Calculated properties

Ba3Y2O5Cl2 (I4/mmm)
functional: r2SCAN meta-GGA
unit cell volume (Z = 2): 487.4 Å³

Al4AgMgBa2 (C2/m, No. 12)
functional: DFT (PBEsol)
unit cell volume: 438.1 Å³
number of atoms in the cell: 16

Rb2SiCl6 (Fm-3m, No. 225)
functional: HSE06 hybrid DFT
unit cell volume (Z = 4): 1008 Å³
volume per atom: 28.00 Å³

BiTlS2 (R3m, No. 160)
functional: PET-OMat-S (machine-learned potential)
unit cell volume (hexagonal axes): 336.9 Å³
number of atoms in the cell: 12

ZnHg4Se2Te3 (Cm)
functional: r2SCAN meta-GGA
unit cell volume: 629.5 Å³
number of formula units Z: 2

CaO2 (I4/mmm, No. 139)
functional: HSE06 hybrid DFT
unit cell volume (6 atoms): 73.44 Å³
volume per atom: 12.24 Å³

Pb2Co3S2 (R-3m, No. 166)
functional: optB88-vdW
unit cell volume (hexagonal axes): 355.7 Å³
number of atoms in the cell: 21
volume per atom: 16.94 Å³

ZnSnS2 (P-6m2, No. 187)
functional: optB88-vdW
unit cell volume: 220.2 Å³
number of formula units Z: 2

TiAgCa4N2 (Amm2, No. 38)
functional: MACE-MPA-0 (machine-learned potential)
unit cell volume (16 atoms): 349.1 Å³
volume per atom: 21.82 Å³

FeCo3Al2 (P4/mmm)
functional: MACE-MPA-0 (machine-learned potential)
unit cell volume: 69.99 Å³
number of formula units Z: 1

Sn5In3 (Pmmm, No. 47)
functional: r2SCAN meta-GGA
unit cell volume (8 atoms): 215.8 Å³

Ga2Al3P2As3 (Cm, No. 8)
functional: DFT (PBEsol)
unit cell volume: 435.7 Å³
number of formula units Z: 2
volume per atom: 21.78 Å³

CaPdSn4 (Cmcm)
functional: PET-OMat-S (machine-learned potential)
unit cell volume (24 atoms): 615.4 Å³

Rb3AmP2O8 (P-3m1, No. 164)
functional: r2SCAN meta-GGA
unit cell volume: 236.3 Å³
number of formula units Z: 1
volume per atom: 16.88 Å³

Mo2AlNaO8 (P-3m1, No. 164)
functional: HSE06 hybrid DFT
unit cell volume: 170.3 Å³
number of atoms in the cell: 12

SnIn3Cu2 (P4/nmm, No. 129)
functional: r2SCAN meta-GGA
unit cell volume (Z = 2): 252.4 Å³

NiPd2Co2 (R3m, No. 160)
functional: EAM (force field)
unit cell volume (hexagonal axes, 15 atoms): 192.2 Å³

GaIn3Se2S2 (Pm, No. 6)
functional: PBE+D3(BJ)
unit cell volume: 211.9 Å³
number of formula units Z: 1
volume per atom: 26.48 Å³

PtCo3Si4 (Amm2)
functional: MACE-MPA-0 (machine-learned potential)
unit cell volume (16 atoms): 192.0 Å³

InGaS2 (P63mc)
functional: PBE+D3
unit cell volume (8 atoms): 193.4 Å³

MoP (P63/mmc, No. 194)
functional: MACE-MPA-0 (machine-learned potential)
unit cell volume (4 atoms): 56.77 Å³
volume per atom: 14.19 Å³

CrV2Nb3 (Cmmm, No. 65)
functional: HSEsol
unit cell volume: 178.4 Å³
number of formula units Z: 2
volume per atom: 14.87 Å³

SnSc2Si3O11 (P1, No. 1)
functional: HSE06+D3(BJ)
unit cell volume: 241.2 Å³
number of formula units Z: 1

Pd6AlHf (P4/mmm, No. 123)
functional: DFT (PBEsol)
unit cell volume (16 atoms): 238.2 Å³

Cr3CoY4O12 (P-1, No. 2)
functional: r2SCAN+U
unit cell volume: 216.0 Å³
number of formula units Z: 1
volume per atom: 10.80 Å³

Ga5AlZn2Ti4 (Cm, No. 8)
functional: DFT (PBEsol)
unit cell volume: 359.1 Å³
number of formula units Z: 2

NbSrO3 (Pnma, No. 62)
functional: r2SCAN meta-GGA
unit cell volume (Z = 4): 261.6 Å³

GeSiO4 (C2221, No. 20)
functional: HSE06 hybrid DFT
unit cell volume: 363.6 Å³
number of formula units Z: 4
volume per atom: 15.15 Å³

Zn2ZrY (P4/mmm, No. 123)
functional: r2SCAN meta-GGA
unit cell volume (4 atoms): 81.32 Å³
volume per atom: 20.33 Å³

Ru2CaO6 (P-31m, No. 162)
functional: r2SCAN meta-GGA
unit cell volume: 113.9 Å³
number of formula units Z: 1
volume per atom: 12.65 Å³

TaW3 (Ama2, No. 40)
functional: EAM (force field)
unit cell volume: 272.9 Å³
number of formula units Z: 4
volume per atom: 17.06 Å³

MoHf3N4 (P-6m2, No. 187)
functional: SevenNet-0 (machine-learned potential)
unit cell volume: 90.02 Å³
number of formula units Z: 1